Simulation summary

Calculations on TiGaSe3 [Pnma, no. 62] with r2SCAN+rVV10 yield a total magnetic moment per formula unit of 0.00 μB.
Calculations on SnMg3O [Pm-3m, no. 221] with r2SCAN+rVV10 yield a net magnetic moment of 0.00 μB per formula unit.
With DFT-PBEsol, we obtain for VHfO4 [P4/nmm, no. 129] (remark: another spin order may be lower) a total magnetic moment of 1.00 μB/formula unit.
With r2SCAN+rVV10, we obtain for Pd3NdH4 [P4mm, no. 99] (remark: 4f moments left out) a total magnetic moment of 0.00 μB/formula unit.
Calculations on Tl2Ca2O3 [R-3m] with DFT-HSE06 yield a net magnetic moment of 0.00 μB/formula unit.
Calculations on MnHgTl2Br6 [P-1, no. 2] with r2SCAN+U+rVV10 yield a total magnetic moment of 0.00 μB/formula unit.
With r2SCAN+rVV10, we obtain for Mn3Se2S [Cmcm] a total spin moment per formula unit of 0.00 μB.
With DFT-PBE, we obtain for BaZnSe2O6 [P21/m, no. 11] a net moment of 0.00 μB per formula unit.